DFT results

MS1 run on MgHg₅SeTe₅ (No. 156) finished: power reflection coefficient at 589 nm = 37.79 %, refractive index at a wavelength of 589 nm = 3.254, absorption index k at 589 nm = 1.681, refractive index at a wavelength of 193 nm = 1.473, absorption index k at 193 nm = 2.163
DFT (r2SCAN) run on CaHgSn (No. 186) finished: N(EF) = 0.12 per eV per atom
DFT (r2SCAN) run on PbGaPuO₅ (No. 15) finished: VB effective density of states at 300 K = 2.8e+20 cm⁻³, spacing between the uppermost valence band and the next one of like spin = 0.03 eV, energy separation between the spin-up and spin-down valence-band maxima = 0.69 eV
DFT (r2SCAN) run on BaNd₂MnS₅ (No. 140) finished: single-axis rms displacement u_rms (Ba, 0 K) = 0.043 Å, single-axis rms displacement u_rms (Nd, 0 K) = 0.036 Å, single-axis rms displacement u_rms (Mn, 0 K) = 0.046 Å, single-axis rms displacement u_rms (S, 0 K) = 0.056 Å